Calculated properties

Within r2SCAN, LuMg₂Rh₅Bi₂ in R3̄m, no. 166 is found to have a magnetic moment per atom of 0.16 Bohr magnetons per atom.
Within PBE, dibarium nitride (Ba₂N) in R3̄m, no. 166 is found to have a D(E) averaged from about 0.2 eV below to about 0.2 eV above EF of 0.619 states/eV per atom and an average electron speed at the Fermi level of 2.804 10⁵ m/s.